DFT results

r²SCAN+rVV10 run on tetragonal Ba4 S10 Zr3 in I4/mmm finished: net moment = 0.00 μB/atom
GGA-PBEsol run on orthorhombic Ge1 N1 V3 in Cmcm finished: net moment = 0.00 μB/atom
r²SCAN run on orthorhombic Sn2 W1 in Fddd finished: net moment = 0.00 μB/atom
r²SCAN run on Rh7As in Fm-3m finished: net moment = 0.00 μB/atom
r²SCAN+rVV10 run on AgSb4Se7 in P-3m1 finished: net moment = 0.00 μB/atom
GGA-PBEsol run on tetragonal Cd3 Fe2 Ru1 in P4/mmm finished: net moment = 0.95 μB/atom
r²SCAN run on rhombohedral Al1 Mg1 O4 Sc1 in R3m finished: net moment = 0.00 μB/atom
r²SCAN+U run on trigonal Ce1 Mn1 O8 P2 in P-3m1 finished: net moment = 0.42 μB/atom
r²SCAN run on tetragonal In4 Sc5 Zr1 in P4/mmm finished: net moment = 0.04 μB/atom
r²SCAN run on BaBe3B in P63/mmc (remark: the magnetic order is undecided) finished: net moment = 0.07 μB/atom
r²SCAN+U run on trigonal F6 K1 Mo1 Pb1 in P-31c finished: net moment = 0.33 μB/atom
r²SCAN run on La8CoRuPd2 in P2/m finished: net moment = 0.00 μB/atom
GGA-PBEsol run on V3WS6 in R3, on the lattice of Nb3WS6 finished: net moment = 0.30 μB/atom
r²SCANh run on hexagonal Sc5 Sn3 in P63/mcm finished: net moment = 0.00 μB/atom
r²SCAN+rVV10 run on triclinic Cd1 Cl14 Fe1 in P1 finished: net moment = 0.00 μB/atom
PBEsol+SOC run on tetragonal Fe3 Ir1 in P4/mmm, +3.6% biaxial strain in the (001) plane, other dimensions held finished: net moment = 2.24 μB/atom
r²SCAN+rVV10 run on rhombohedral F6 Ga1 Tl1 in R-3 finished: net moment = 0.00 μB/atom
r²SCAN run on CoPt2 in Immm finished: net moment = 0.92 μB/atom
r²SCAN run on trigonal Ni7 Ti5 in P-3m1 finished: net moment = 0.00 μB/atom
r²SCAN+rVV10 run on hexagonal Ga1 Ge1 Li1 in P63mc finished: net moment = 0.00 μB/atom
r²SCAN+rVV10 run on monoclinic Ba6 Bi1 P3 in P21/m finished: net moment = 0.00 μB/atom
r²SCAN run on orthorhombic Cd1 Mg2 Se5 Zn2 in Imm2 finished: net moment = 0.00 μB/atom
r²SCAN run on CoNiGa2 in P4/mmm, P4/mmm order with 11% unlike pairs finished: net moment = 0.15 μB/atom
r²SCAN+rVV10 run on rhombohedral Cs4 La3 Se8 U1 in R-3m finished: net moment = 0.00 μB/atom
r²SCAN+rVV10 run on Ag3PuI2Cl6 in C2/m finished: net moment = 0.00 μB/atom
GGA-PBEsol run on MnGaGe in P4/nmm, +1% biaxial strain in the (001) plane finished: net moment = 0.56 μB/atom; vs lab value: unstrained MnGaGe (Cu2Sb type, P4/nmm): saturation moment per atom = 0.553 μB
r²SCAN run on CrPd2Cu in P4/mmm finished: net moment = 0.00 μB/atom
r²SCAN+rVV10 run on monoclinic Si1 Te4 Tl2 in P21/c finished: net moment = 0.00 μB/atom
r²SCAN run on orthorhombic N1 O4 Sc1 Ti2 in Cmcm finished: net moment = 0.00 μB/atom
r²SCAN run on Sc3Ru3BP2 in P-62m finished: net moment = 0.00 μB/atom
LDA run on orthorhombic Co2Si finished: net moment = 0.09 μB/atom
optB88-vdW+SOC run on cubic Al1 Co1 Fe1 V1 in F-43m finished: net moment = 0.24 μB/atom